Formula & Symmetry & Case & Functional & Result \\
\hline
FeNb2S6 & Cm & +1.6% uniaxial strain along [010] & HSE06+D3 & unit cell dimension a 5.496 Å; length of lattice vector b 9.732 Å; lattice constant c 6.411 Å; mass density 4.389 g cm⁻³; average distance from each atom to its closest neighbor 2.327 Å; minimum first-shell distance around Fe 2.293 Å \\
Sc3Sb2Te & Immm & - & r²SCAN+rVV10 & bulk elastic modulus 71 GPa \\